Simulation summary

Crystal; Symmetry; System; Theory; Remark; Result; observed
perovskite CaZrS3; Pnma; Nb on Zr's site; hybrid DFT (HSE06); -; "donor level (+1/0) above E_v 1.28 eV; donor level (+1/0) below E_c 0.75 eV; acceptor level (0/-1) above E_v 1.71 eV; acceptor level (0/-1) below E_c 0.32 eV"; -
stannite Cu2HgSiTe4; I-42m; Cu 2p3/2 core level; hybrid DFT (HSE06); -; binding energy with respect to the top of the valence band 930.13 eV; -
Sc4Ge2Sb; I-42d; -; DFT (r2SCAN); -; "Sc 3d projected DOS at the Fermi level (states/eV per Sc atom) 0.96; Ge 4s projected DOS at the Fermi level (states/eV per Ge atom) 0.004; Ge 4p projected DOS at the Fermi level (states/eV per Ge atom) 0.064; Sb 5s projected DOS at the Fermi level (states/eV per Sb atom) 0.004; Sb 5p projected DOS at the Fermi level (states/eV per Sb atom) 0.059"; -
Ti5Cr; Cmmm; -; RPA@r²SCAN; -; ΔE_f 0.06 eV atom⁻¹; -
HfSn2S4Se2; C2/m; sheet, 3-layer stack; BEEF-vdW; -; cleaving energy 0.21 J m⁻²; -
Ti4CrMnInAl; P4/mmm; -; DFT (r2SCAN); -; "shear elastic modulus 60 GPa; Young modulus 154 GPa"; -
SrMgPd; Pnma; (100) surface, 11.3 Å film; mBEEF; -; density of states N(E) averaged over approximately E_F ± 0.2 eV 0.495 states/eV per atom; -
Mn2HfO6; P-31m; -; r²SCAN+U; -; ΔE_f -2.53 eV atom⁻¹; -
YZrCu2Ga2; P-6m2; -; DFT (r2SCAN); -; ΔE_f -0.55 eV atom⁻¹; -
In4Al2N5P; P3m1; -; DFT (LDA); -; calculated band gap 0.00 eV; -
CoGe; Pnma; at T = 600 K; DFT (r2SCAN); -; "phonon frequency at which cumulative κ_lat reaches 50% of the total 97 cm^-1; phonon frequency at which cumulative κ_lat reaches 90% of the total 209 cm^-1"; -
ZrSnS3; Pnma; -; DFT (r2SCAN); -; ΔE_f -1.29 eV atom⁻¹; -
InCrCl4; C2/c; -; r²SCAN + SOC; -; "MAE per unit volume 0.0018 MJ/m³; E_MAE 0.0017 meV per magnetic atom; spin-only saturation magnetization μ₀M_s 0.22 T"; -
Ru on top of InGaP2(001); -; -; r²SCAN with HSE06 band edges; "this method failed a lab check: a barrier's change between two contacts on one III–V crystal; this method failed a lab check: a barrier's change between two nitrides or other such compounds on Si or Ge"; "n-type Schottky barrier height 0.933 eV; p-type Schottky barrier height 0.800 eV"; -
Ba2SrMg2As4; C2/m; -; DFT (r2SCAN); -; atomic volume 28.6 Å³/atom; -
HgZnTe2; Cm; electrons; r²SCAN + SOC; The undoped crystal's own electrons and holes change the coefficient by 10 μV/K or more up to 10¹⁸ per cm³ at 900 K, and the second set's often at heavier doping and lower temperature too. Those values hang on the gap, and on giving electrons and holes the same relaxation time. r2SCAN usually makes a gap too narrow. HSE06 gives these bands a gap of 0.72 eV; highest power factor normalised by the relaxation time at 900 K with a Seebeck coefficient of magnitude no less than 100 microvolts per K 4.2 ×10¹⁰ W/(m K² s); -
In10GaSn4; I4/m; -; DFT (r2SCAN); -; "absorption cross section per particle volume (C_abs/V) for a small sphere immersed in water, 400 to 700 nm 9.4 μm²/μm³; absorption cross section per particle volume (C_abs/V) for a small sphere immersed in water, 700 to 1350 nm 2.3 μm²/μm³"; -
BaCaZn2Ge2; P-3m1; -; DFT (r2SCAN); -; "unscreened Drude plasma frequency ħω_p 1.55 eV; minimum unscreened plasma energy over polarizations 0.85 eV; lowest plasmon energy 11.46 eV; opaque-surface solar absorptance α_sol 53 %; T_lum (film thickness 10 nm) 23 %; bandwidth of hyperbolic dispersion 0.00 eV"; -
Co2Ga; I4/mmm; -; DFT (r2SCAN); -; interband ε_2 averaged over 800–2500 nm 19; -
TiPt3Al5; Imm2; under uniaxial strain of +2% in the [100] direction; DFT-PBEsol; -; atomic volume 17.4 Å³/atom; -
B6P; R-3m; -; BEEF-vdW; -; "longitudinal sound speed 13.3 km/s; transverse sound velocity v_t 8.65 km/s; θ_Debye 1368 K"; Debye temperature 1160 K (boron carbide type, from elastic constants, sound velocities)
Sr2CaS3; Immm; -; r²SCAN+rVV10; -; "square root of the a-axis mean-square displacement of S at 298 K 0.090 angstrom; rms displacement of S along the b axis at 298 K 0.092 angstrom; u_rms of S along c at 298 K 0.090 angstrom"; -
vacancy-ordered double perovskite Rb2PtCl6; -; -; DFT (r2SCAN); -; "max. principal κ_L (300 K, BTE, r2SCAN) 0.56 W/mK; r2SCAN lattice thermal conductivity for 50 nm grains normalized to the bulk value at 300 K 85.5 %"; -
rocksalt SrO; Fm-3m; shear strain of +1.2% between the [001] and [110] directions; PET-OMAD-S (machine-learned potential); -; lowest optical-branch frequency at the BZ center (negative for an imaginary mode) 194.7 cm^-1; -
Ba2VO(PO4)2; C2/c; (100) surface, ending in O over O and Ba, from the bulk band edges; r²SCAN+U; -; surface ionization potential 5.06 eV; -
NbAu; Cmme; -; HISS; -; "density of states N(E) averaged over approximately E_F ± 0.2 eV 0.562 states/eV per atom; mean magnitude of the group velocity on the Fermi surface 5.628 10⁵ m/s"; -
Ca4TiN4; P-1; V_Ti center; r²SCAN with HSE06 band edges; -; "transition level (+4/+3) above E_v 0.69 eV; transition level (+4/+3) below E_c 1.79 eV; triple donor level (+3/+2) above E_v 0.81 eV; triple donor level (+3/+2) below E_c 1.68 eV; double donor level (+2/+1) above E_v 1.04 eV; double donor level (+2/+1) below E_c 1.44 eV"; -
cubic perovskite SrSiO3; -; O_i center; DD-RSH-CAM; -; "transition level (0/-2) above E_v 5.34 eV; transition level (0/-2) below E_c 0.80 eV"; -
NiPdCu2; Pmmn; -; r²SCAN + SOC; -; "Ni orbital moment for magnetization along the a axis 0.061 Bohr magnetons; Pd orbital moment for magnetization along the a axis 0.003 Bohr magnetons"; -
Sr2PtZn3Ge4; P-4m2; -; DFT (r2SCAN); -; "wavelength of the reflectance dip 540 nm; reflectance at the dip minimum 43 %"; -
V3OF5; C2/m; -; hybrid DFT (HSE06); -; calculated minimum direct band gap 0.47 eV; -
AgZn3GaS5; P1; V_S center, 1a position with (x, y, z) = (0.1, 0.13, 0.4); DD-RSH-CAM; further charges may be stable; "transition level (+2/0) above E_v 1.44 eV; transition level (+2/0) below E_c 2.07 eV; transition level (0/-2) above E_v 3.13 eV; transition level (0/-2) below E_c 0.37 eV"; -